We ran PET-OMAD-S (machine-learned potential) on Pb2MgSe3 (P-3m1) and found that its entropy at 298.15 K is 273.06 J/(mol K).
We ran DFT-r2SCAN on Ca1 Lu1 S2 (No. 123) and found that its entropy at 298.15 K is 118.24 J/(mol K).
We ran PET-OMAD-S (machine-learned potential) on B1 O4 V1 (No. 141) and found that its entropy at 298.15 K is 61.92 J/(mol K).
We ran DFT-PBEsol on 4H-SiC (at 7.5 GPa) and found that its entropy at 298.15 K is 16.632 J/(mol K). Experiment gives SiC (phase not stated) at ambient pressure a standard entropy of 16.6 J/(mol K) (298 K).